Calculated properties

the cesium copper oxide CsCu3O2 (P-3m1) (temperature: 300, bands: hse06, carriers: holes, doping: 19) was studied in perturbation theory (r2SCAN+U), where its ion-clamped dielectric constant passed to AMSET equals 4.0.

MgSnSb2 (I-42d) was studied in perturbation theory (r2SCAN), where its ion-clamped dielectric constant passed to AMSET equals 11.9.

Within perturbation theory (r2SCAN), the magnesium mercury sulfide Mg2HgS3 (Cmc21) (temperature: 600, bands: hse06, carriers: electrons, doping: 19) is found to have an ion-clamped dielectric constant passed to AMSET of 4.8.

ordered CdSb0.5As0.5 (Pca21) was studied in perturbation theory (r2SCAN), where its ion-clamped dielectric constant passed to AMSET equals 19.7.

ZnSb2 (P41212) (temperature: 600, bands: hse06, carriers: holes, doping: 19) was studied in perturbation theory (r2SCAN), where its ion-clamped dielectric constant passed to AMSET equals 12.9.

the barium tin sulfide BaSn7S8 (Cm) (temperature: 600, bands: hse06, carriers: holes, doping: 19) was studied in perturbation theory (r2SCAN), where its ion-clamped dielectric constant passed to AMSET equals 9.5.

Within perturbation theory (r2SCAN), the calcium lead selenide CaPb4Se5 (P4/nmm) is found to have an ion-clamped dielectric constant passed to AMSET of 13.9.